Simulation summary

According to MACE-MPA-0 (machine-learned potential), Ag₃Al (Fm3̄m) has a volume of 17.1 Å³/atom.
According to DFT (r2SCAN), K₄Cu₃O₆ (Cm) has a density of 3.32 g/cm³, an energy above competing phases of 1 meV/atom and a cohesive energy of 3.67 eV/atom.
According to DFT (PBE), Sr₃Fe₄O₈Cl₂ (R3̄) has a net moment of 0.00 μB/atom.
According to DFT (PBE), CoGe (P6/mmm) has a volume of 13.9 Å³/atom.
According to PBEsol with the coupling to phonons, PdSe₂ (Pnnm) has a Sommerfeld coefficient γ of 7.72 mJ/(mol K²).
According to DFT (r2SCAN), Na₂RuTeO₆ (R3) has an energy of formation of -1.46 eV/atom.
According to r²SCAN with spin-orbit coupling, 2H-MoTe2 (P63/mmc) has a band gap with spin-orbit coupling in r2SCAN of 1.03 eV. When it is measured, the band gap is 1.0 eV (indirect, bulk).
At the DFT (r2SCAN) level, TaRuS₄ (P2₁/c) shows a shortest distance from Ta to its first shell of neighbours of 2.436 Å and a longest distance from Ta to its first shell of neighbours of 2.490 Å.